- Bi2MgSrNa2 (Pmc21, No. 26): r²SCAN+rVV10 rms displacement of Mg along the a axis at 298 K 0.121 Å, rms displacement of Mg along the b axis at 298 K 0.129 Å, rms displacement of Mg along c at 298 K 0.132 Å, rms displacement of Bi along the a axis at 298 K 0.115 Å, rms displacement of Bi along the b axis at 298 K 0.117 Å, rms displacement of Bi along c at 298 K 0.117 Å
- Ni2NbAl (Fm-3m): r²SCAN-L volume per atom 13.3 Å³ per atom